DFT results

[r2SCAN+rVV10] triclinic BaBS3 [P1, no. 1]: Fröhlich polaron coupling constant α_e of conduction-band electrons = 3.33, Fröhlich polaron binding energy for electrons = 77.2 meV, electron large-polaron effective mass = 2.522 mₑ, Fröhlich coupling constant for holes = 4.12, large-polaron binding energy E_p (holes) = 98.91 meV, average LO phonon energy = 22 meV